First-principles data

Formula & Symmetry & Theory & Remark & ε_s \\
\hline
S₄SiTl₄ & No. 9 & HSEsol & - & 25.6 \\
strontium selenide SrSe₃ & No. 113 & DFT (PBEsol) & doubtful & 20.8 \\
pyrochlore Y2Hf2O7 & Fd-3m & DFT (r2SCAN) & - & 35.9 \\
F₄La₄SSe₃ & No. 42 & DFT (PBEsol) & doubtful & 18.4 \\